First-principles data

formula, symmetry, theory, result
HfCo2Pd, "P4/mmm, #123", r2SCAN, smallest cobalt–cobalt separation d_min 2.69 angstrom; minimum hafnium–palladium bond distance d_min 2.69 angstrom
C24H32N10O10Zn, "P-1, #2", r2SCAN+rVV10, minimum zinc–nitrogen bond distance d_min 2.11 angstrom
ordered CaZn2Sn0.5Ge1.5, "P-4m2, #115", r2SCAN, minimum zinc–germanium bond distance d_min 2.40 angstrom; minimum zinc–tin bond distance d_min 2.67 angstrom; minimum calcium–germanium bond distance d_min 3.26 angstrom
MgPt5Te, "P4/mmm, #123", r2SCAN, minimum platinum–tellurium bond distance d_min 2.70 angstrom; minimum magnesium–platinum bond distance d_min 2.78 angstrom; smallest platinum–platinum separation d_min 2.78 angstrom
In2AlSnSe6, "C2/c, #15", r2SCAN+rVV10, minimum aluminum–selenium bond distance d_min 2.41 angstrom; minimum indium–selenium bond distance d_min 2.60 angstrom; minimum tin–selenium bond distance d_min 2.84 angstrom
Na3ThTi2Te6, C2/m, r2SCAN+rVV10, minimum titanium–tellurium bond distance d_min 2.88 angstrom; minimum sodium–tellurium bond distance d_min 3.09 angstrom; minimum thorium–tellurium bond distance d_min 3.09 angstrom
CuMnPdO4, "Imma, #74", r2SCAN+U, minimum copper–oxygen bond distance d_min 1.96 angstrom; minimum manganese–oxygen bond distance d_min 1.97 angstrom; minimum palladium–oxygen bond distance d_min 2.04 angstrom
V4Cr2Ga, "R-3m, #166", r2SCAN, minimum vanadium–chromium bond distance d_min 2.52 angstrom; smallest vanadium–vanadium separation d_min 2.56 angstrom; minimum vanadium–gallium bond distance d_min 2.61 angstrom